Computed values

Rb₃Hg₄F₁₂ (space group Im-3, no. 204) was studied in r2SCAN meta-GGA, where its DOS(E_F) equals 0.27 per eV per atom. S_{Se} in K₂HgGeSe₄ (space group I-42m, no. 121) (1 in every 16 substituted) was studied in DD-RSH-CAM, where its theoretical widest DOS gap near the Fermi level E_F equals 2.995 eV and its theoretical highest occupied to lowest unoccupied eigenvalue gap equals 2.995 eV.